Simulation summary

We ran r2SCAN on cadmium tetraphosphide (CdP4) (P21/c) and found that its average vibrational frequency of the cadmium atoms is 76 cm-1 and its average vibrational frequency of the phosphorus atoms is 297 cm-1.
We ran r2SCAN on Ga2O(PO4) (P-1) and found that its average vibrational frequency of the gallium atoms is 211 cm-1, its average vibrational frequency of the phosphorus atoms is 649 cm-1 and its average vibrational frequency of the oxygen atoms is 523 cm-1.
We ran r2SCAN+rVV10 on C6H10S (C2/c) and found that its average vibrational frequency of the carbon atoms is 747 cm-1, its average vibrational frequency of the hydrogen atoms is 1624 cm-1 and its average vibrational frequency of the sulfur atoms is 265 cm-1.
We ran r2SCAN+rVV10 on LiNO2·H2O (P21/c) and found that its average vibrational frequency of the lithium atoms is 383 cm-1, its average vibrational frequency of the nitrogen atoms is 684 cm-1, its average vibrational frequency of the hydrogen atoms is 1706 cm-1 and its average vibrational frequency of the oxygen atoms is 423 cm-1.
We ran r2SCAN on Ti3Zn3C (Fd-3m) and found that its average vibrational frequency of the titanium atoms is 227 cm-1, its average vibrational frequency of the zinc atoms is 170 cm-1 and its average vibrational frequency of the carbon atoms is 532 cm-1.
When CaBi2O4 (C2/m) is calculated with r2SCAN+rVV10, the average vibrational frequency of the calcium atoms is 228 cm-1, the average vibrational frequency of the bismuth atoms is 105 cm-1 and the average vibrational frequency of the oxygen atoms is 368 cm-1.
We ran r2SCAN+rVV10 on AgSc5Se8 (F-43m) and found that its average vibrational frequency of the silver atoms is 89 cm-1, its average vibrational frequency of the scandium atoms is 202 cm-1 and its average vibrational frequency of the selenium atoms is 140 cm-1.
We ran r2SCAN on Hf3Zn3C (Fd-3m) and found that its average vibrational frequency of the hafnium atoms is 123 cm-1, its average vibrational frequency of the zinc atoms is 157 cm-1 and its average vibrational frequency of the carbon atoms is 542 cm-1.